Crystal; Symmetry; System; Theory; Result
Zr3Fe8Ge; R3m, #160; -; r2SCAN meta-GGA; "electrons per atom (filled shells, Zr 4d) 3.2; band centre from the Fermi level (filled shells, Zr 4d) -2.32 eV; electrons per atom (filled shells, Fe 3d) 6.8; band centre from the Fermi level (filled shells, Fe 3d) -2.43 eV; electrons per atom (filled shells, Ge 4s) 1.5; band centre from the Fermi level (filled shells, Ge 4s) -9.09 eV"
Ca3Ga2N4; C2/c, #15; -; r2SCAN meta-GGA; bulk modulus 117 GPa
BaMn2Sb2; I4/mmm, #139; -; r²SCAN+rVV10; "rms displacement along one axis at 298 K (Ba) 0.123 Å; rms displacement along one axis at 298 K (Mn) 0.110 Å; rms displacement along one axis at 298 K (Sb) 0.104 Å"
Sr2PtAu3Ge4; P-4m2; -; r2SCAN meta-GGA; states at the Fermi level 0.45 per eV per atom
Y2RhSbO7; Imma; -; r²SCAN with spin–orbit coupling; "valence spin splitting 0.00 meV; valence spin splitting coefficient α 0.00 eV Å; conduction spin splitting 0.00 meV; conduction spin splitting coefficient α 0.00 eV Å"
Cs2Rb2Te3S3; P1, #1; -; DD-RSH-CAM with spin-orbit coupling; calculated band gap 2.18 eV
V4O5F7; P21, #4; -; r²SCAN+U shifted to the HSE06 gap; "refractive index at 589 nm (at 42° from a) 1.99; refractive index at 589 nm (along b) 2.02; refractive index at 589 nm (at 24° from c) 2.31"
Cu2Au8Al; C2/m; -; r2SCAN meta-GGA; "mean Bader basin volume (Cu) 11.2 Å³; mean Bader basin volume (Au) 18.6 Å³; mean Bader basin volume (Al) 7.5 Å³"
Rb4Ge(P2Se6)2; Pca21, #29; -; r²SCAN0; formation energy -0.71 eV/atom
ZnGa2GeN4; I-42m, #121; biaxially strained by +3% in the (001) plane; PET-MAD-S 1.6+D3(BJ) (machine-learned potential); "energy relative to the unstrained cell 14.64 meV/atom; mean in-plane stress, positive in tension 6.778 GPa"
KRuF6; R-3m; -; HSE06 hybrid DFT; calculated band gap 3.90 eV
Na4HgTl3; P-4m2, #115; -; r2SCAN meta-GGA; states at the Fermi level 0.23 per eV per atom